Computed values

Ni3CsGe3 (P-3m1, #164), start: r²SCAN by G₀W₀@r2SCAN => quasiparticle weight Z at the Fermi level by G0W0 from r2SCAN 0.62, narrowing of the bands at the Fermi level by G0W0 from r2SCAN 23 %, occupied bandwidth by G0W0 from r2SCAN 13.06 eV